Calculated properties

r2SCAN meta-GGA gives Ca5Pt4Au (P4/mmm, No. 123) a ρλ along the worst axis of 29.1 ×10⁻¹⁶ Ω m².

r2SCAN meta-GGA predicts that Ca2PdGa10 (I4/mmm, No. 139) has a ρλ along the worst axis of 39.9 ×10⁻¹⁶ Ω m².